1. FrV2Br6 (C2/m): r2SCAN+U+rVV10 E_above_hull 62 meV/atom, D(E$_{F}$) 0.41 per eV per atom, γ$_{bare}$ 8.73 mJ/(mol K²), theoretical density 4.16 g/cm³, formation energy per atom including spin-orbit coupling -1.287 eV atom⁻¹
2. SrCaRh2In4 (Amm2): r2SCAN E_above_hull 7 meV/atom, cohesive energy per atom 3.66 eV atom⁻¹, D(E$_{F}$) 0.46 per eV per atom, γ$_{bare}$ 8.72 mJ/(mol K²), theoretical density 7.12 g/cm³
3. Rh5Be7 (Immm): r2SCAN E_above_hull 1 meV/atom, cohesive energy per atom 5.12 eV atom⁻¹, D(E$_{F}$) 0.22 per eV per atom, γ$_{bare}$ 6.4 mJ/(mol K²), theoretical density 7.82 g/cm³
4. LaNiRhGaAs (P4/nmm): r2SCAN E_above_hull 121 meV/atom, cohesive energy per atom 4.86 eV atom⁻¹, D(E$_{F}$) 0.80 per eV per atom, γ$_{bare}$ 9.45 mJ/(mol K²), theoretical density 8.25 g/cm³